First-principles data

1. MgTaRh2 (space group P4/mmm): MACE-MPA-0 (machine-learned potential) unit cell volume 63.81 Å³, number of formula units Z 1
2. cubic RuSe2: PBEsol unit cell volume 207.4 Å³, number of atoms in the cell 12
3. Li6Cl5I (space group Cmmm): PBEsol unit cell volume (Z = 2) 434.1 Å³
4. Zr3Pd2Al4 (space group C2/m): r2SCAN cell volume (18 atoms) 320.2 Å³
5. MgZn2Te3 (space group P63mc): PBE+D3(BJ) unit cell volume 355.1 Å³, number of atoms in the cell 12, volume per atom 29.59 Å³
6. MgZnHfO4 (space group Cm): r2SCAN+D3(BJ)-ATM cell volume V 179.0 Å³, number of formula units Z 2
7. CdSnO2 (space group P4mm): SevenNet-l3i5+D3(BJ) (machine-learned potential) (remark: doubtful: it relaxed to a cell whose proportions differ from the given one's by over 8%) unit cell volume 63.98 Å³, number of atoms in the cell 4
8. CaMgIn (space group I4/mmm): r2SCAN unit cell volume (Z = 4) 337.4 Å³
9. InGa3P3Bi (space group R3m): PBEsol unit cell volume (hexagonal axes, Z = 3) 578.3 Å³
10. CsRbLi2Mo2O8 (space group P3): r2SCAN unit-cell volume (14 atoms) 261.1 Å³
11. HfNbV (space group Imma): r2SCAN volume of the unit cell 219.5 Å³, number of atoms in the cell 12
12. Ni2Ga3 (space group P-3m1): MACE-MPA-0 (machine-learned potential) volume of the unit cell 70.89 Å³, number of formula units Z 1
13. Lu3InC2F4 (space group Cm): r2SCAN (remark: doubtful: two programs disagree under PBEsol) unit cell volume 276.3 Å³, number of formula units Z 2
14. Rb2Cu2ThS4 (space group C2/m): r2SCAN unit-cell volume 439.7 Å³, number of atoms in the cell 18
15. AlBNAs (space group R3m): PBEsol cell volume (hexagonal axes) 148.9 Å³, number of atoms in the cell 12, volume per atom 12.41 Å³
16. ZnGeSe2 (space group P3m1): vdW-DF3-opt1 cell volume 91.88 Å³, number of formula units Z 1